formula, space group, functional, result
Ti₃NiBi, "P2₁/m, No. 11", DFT-r2SCAN, elastic constant (C11) 143 GPa; elastic constant (C12) 82.9 GPa; elastic constant (C13) 76.9 GPa; elastic constant (C22) 150 GPa; elastic constant (C23) 75.3 GPa; elastic constant (C33) 175 GPa
Zn₇Al₂, "P3̄1m, No. 162", DFT-r2SCAN, elastic constant (C11) 118 GPa; elastic constant (C12) 65.1 GPa; elastic constant (C13) 79.9 GPa; elastic constant (C33) 114 GPa; elastic constant (C44) 47.3 GPa; elastic constant (C15) -16.9 GPa